Computed values

- LaNi₂AsN (Cmcm, No. 63): r2SCAN meta-GGA magnetic moment 0.00 μB per formula unit
- CrCu₄Rh₂Pd (P4̄m2, No. 115): vdW-DF (remark: another spin order may be lower) magnetic moment 1.85 μB per formula unit
- Sc₂Rh₃Ge₅ (C2/c, No. 15): GGA-PBEsol magnetic moment 0.00 μB per formula unit
- BiGaSe3 (Ama2): r²SCAN+D4 magnetic moment 0.00 μB per formula unit
- Pd3H2 (P-3m1): r2SCAN meta-GGA magnetic moment 0.00 μB per formula unit
- BaNiSi₂O₆ (I4/mmm, No. 139): r²SCAN+rVV10 magnetic moment 0.00 μB per formula unit
- CsCl-type CoSi (Pm-3m): AM05 magnetic moment 0.37 μB per formula unit
- Li₂CoGaF₈ (Cmmm, No. 65): r²SCAN+U magnetic moment 0.00 μB per formula unit
- Rb₇Th₂Se₈ (P1̄, No. 2): r2SCAN meta-GGA magnetic moment 0.00 μB per formula unit
- V₃GaC (Pm3̄m, No. 221): TPSS (remark: another spin order may be lower) magnetic moment 1.66 μB per formula unit
- CeAu4Zn2 (I4/mmm): DFT-LDA magnetic moment 0.49 μB per formula unit
- NaTlS (P4/nmm, No. 129): r²SCAN+rVV10 magnetic moment 0.00 μB per formula unit
- AgMnRhF₆ (P4₂nm, No. 102): PBE+U magnetic moment 0.00 μB per formula unit
- Y₂AsO₂ (Cmce, No. 64): r2SCAN meta-GGA magnetic moment 0.00 μB per formula unit
- FrMn₅Se₈ (C2/m, No. 12): r2SCAN meta-GGA magnetic moment 20.00 μB per formula unit
- Co₂B (I4/mcm, No. 140): BEEF-vdW magnetic moment 2.35 μB per formula unit
- LiBeSi (P4/nmm, No. 129): GGA-PBEsol magnetic moment 0.00 μB per formula unit
- MgMnSe₂ (P4̄m2, No. 115): GGA-PBEsol (remark: other calculations of this phase find no net moment) magnetic moment 5.0 μB per formula unit
- Ca₄Ti₃O₁₀ (Pbca, No. 61): r2SCAN meta-GGA magnetic moment 0.00 μB per formula unit
- CsAgS (Cmcm, No. 63): optB86b-vdW magnetic moment 0.00 μB per formula unit
- CsTa₁₂Ge₃C₆Se₆ (P6̄2m, No. 189): r2SCAN meta-GGA magnetic moment 0.00 μB per formula unit
- CsCuF₃ (C2/c, No. 15): r2SCAN meta-GGA (remark: the magnetic order is undecided) magnetic moment 1.0 μB per formula unit
- Mn4AlSnGe (P1): r2SCAN meta-GGA (remark: the magnetic order is undecided) magnetic moment 12.14 μB per formula unit
- TlRhO₃ (Fd3̄m, No. 227): r2SCAN meta-GGA magnetic moment 0.00 μB per formula unit